First-principles data

Calculations on a Mg_Ti center in titanium iridium cobalt silicide TiIrCoSi (#216) (12.5% Mg doping) with PBEsol+DMFT (remark: not the ground state) yield a largest long-lived d-shell local moment in the paramagnetic state of 1.156 Bohr magnetons and a maximum short-time (τ = 0) d-shell moment of 1.621 Bohr magnetons.

With r²SCAN+U, we obtain for the yttrium manganese americium oxide YMn₄Am₃O₁₂ (#6) a Fermi-level DOS projected onto Y 4d orbitals (per eV per Y atom) of 0.002, a Fermi-level DOS projected onto Mn 3d orbitals (per eV per Mn atom) of 0.030, a Fermi-level DOS projected onto Am 6d orbitals (per eV per Am atom) of 0.003, a Fermi-level DOS projected onto Am 5f orbitals (per eV per Am atom) of 0.13 and a Fermi-level DOS projected onto O 2p orbitals (per eV per O atom) of 0.010.

With DFT (r2SCAN), we obtain for intermetallic LaZn₉Al₂ (#141) a stiffness matrix element C11 of 150 GPa, a stiffness matrix element C12 of 65.8 GPa, a stiffness matrix element C13 of 53.9 GPa, a stiffness matrix element C33 of 146 GPa, a stiffness matrix element C44 of 44.9 GPa and a stiffness matrix element C66 of 51.1 GPa.

Calculations on the samarium platinum phosphide SmPtP (#187) with DFT (r2SCAN) yield a Fermi-level DOS projected onto Sm 5d orbitals (per eV per Sm atom) of 0.70, a Fermi-level DOS projected onto Pt 5d orbitals (per eV per Pt atom) of 0.18 and a Fermi-level DOS projected onto P 3p orbitals (per eV per P atom) of 0.19.

Calculations on P42/mnm RuO2(110) on F-43m InSb(110) with r²SCAN+rVV10 (remark: this method failed a lab check: work of separation) yield an interfacial work of separation of 1.25 J m-2.

With DFT (r2SCAN), we obtain for the zirconium chromium aluminum carbide ZrCr₂AlC₂ (#194) a mass density of 5.446 g/cm³, an average nearest-neighbour interatomic distance of 2.187 Å, a lattice parameter a of 3.087 Å, a c-axis length of 18.20 Å and a mean distance between the zirconium site and the 6 closest atoms of 2.334 Å.

With r²SCAN + SOC, we obtain for holes in barium lanthanum tantalum oxide Ba₂LaTaO₆ (#14) a highest power factor normalised by the relaxation time at 300 K of 20 ×10¹⁰ W/(m K² s), a highest power factor normalised by the relaxation time at 600 K of 30 ×10¹⁰ W/(m K² s) and a highest power factor normalised by the relaxation time at 900 K of 35 ×10¹⁰ W/(m K² s).

Calculations on Ni₈Si₂As (#12) with DFT (r2SCAN) yield a Si-site Vzz of 1.36 ×10²¹ V/m², an electric field gradient asymmetry η at the silicon nucleus of 0.03, an As-site Vzz of -5.50 ×10²¹ V/m², an electric field gradient asymmetry η at the arsenic nucleus of 0.56, an As quadrupolar coupling constant CQ (absolute value) of 41.4 MHz and a max. NQR freq. (As) of 21.7 MHz.

With r²SCAN+rVV10, we obtain for Pd₆Ge₂S (#189) a G-modulus of 25 GPa and a Young's modulus of 73 GPa.

Calculations on ZnSc2S4 (Fd-3m) with r²SCAN+rVV10 yield an E_f of -1.86 eV atom⁻¹.

With DFT (r2SCAN), we obtain for YScIr (C2/m) a DOS(EF) (with SOC) of 0.88 per eV per atom and a cohesive energy including spin-orbit coupling of 5.59 eV atom⁻¹.

With DFT-LDA, we obtain for Pt substituting for Rh in NbRh3 (Pm-3m) (8.33% Pt) a N(E) within ~0.4 eV of EF of 0.627 states/eV per atom.

With DFT (r2SCAN), we obtain for the barium palladium zinc phosphide Ba₂Pd₆ZnP (#166) a plasma frequency ωp of 1.55 eV, a Fermi-surface rms average of vF of 1.59 ×10⁵ m/s, a ρλ of 35.5 ×10⁻¹⁶ Ω m², a lowest free-carrier plasma energy of 1.03 eV, a largest intraband plasma frequency of 1.75 eV and a product of resistivity and electron mean free path along the most favourable axis of 28.4 ×10⁻¹⁶ Ω m².

Calculations on the sodium cerium nickel fluoride NaCeNiF₆ (#163) with hybrid DFT (HSE06) yield a calculated lowest direct bandgap of 4.40 eV.

Calculations on a S_Te center in niobium telluride Nb₂Te (#129) (sublattice concentration 1/8) with r²SCAN+SOC (remark: doubtful: it includes the strain energy of another functional's geometry) yield an energy of substitution of -1.37 eV.

Calculations on ordered ZrSi₀.₅Ge₀.₅O₄ (#119) with DFT (PBEsol) (remark: without LO-TO splitting) yield a highest-frequency Γ mode without LO–TO splitting of 957 cm^-1.

Calculations on holes in perovskite neodymium scandium oxide with hybrid DFT (HSE06) yield a highest power factor normalised by the relaxation time at 300 K of 19 ×10¹⁰ W/(m K² s), a highest power factor normalised by the relaxation time at 600 K of 33 ×10¹⁰ W/(m K² s) and a highest power factor normalised by the relaxation time at 900 K of 35 ×10¹⁰ W/(m K² s).

With DFT (r2SCAN), we obtain for the (101) surface of Ni3Pt4Sn (I4/mmm) (ending in half a plane of Sn over Pt) a magnetic moment within the atomic spheres of the uppermost Ni atoms of 1.08 Bohr magnetons.

With DFT (r2SCAN), we obtain for the magnesium titanium nitride MgTi₃N₄ (#65) a Mg-site Vzz of -0.04 ×10²¹ V/m², an electric field gradient asymmetry η at the magnesium nucleus of 0.85, a Mg quadrupolar coupling constant CQ (absolute value) of 0.211 MHz and a max. NQR freq. (Mg) of 0.057 MHz.

Calculations on the sodium gallium protactinium chloride NaGa₂PaCl₈ (#10) with hybrid DFT (HSE06) yield a calculated Eg (1L) of 2.02 eV.

With r²SCAN+SOC, we obtain for a neutral Caᵢ center in intermetallic Ca₅InGa₂ (#69) (32-atom cell, μi = μi(pure element)) (remark: doubtful: it includes the strain energy of another functional's geometry) a formation energy of 0.95 eV.

With DFT (r2SCAN), we obtain for CaPtCd (Pnma) a stiffness matrix element C44 of 37.1 GPa, a stiffness matrix element C55 of 23.2 GPa and a stiffness matrix element C66 of 29.2 GPa.

Calculations on Y₄SnSbN (#63) with r²SCAN+rVV10 yield an E_f of -1.25 eV atom⁻¹.

With DFT (r2SCAN), we obtain for InGaBP₃ (#186) a lowest zone-center optical phonon frequency (negative if imaginary) of 42.72 cm^-1.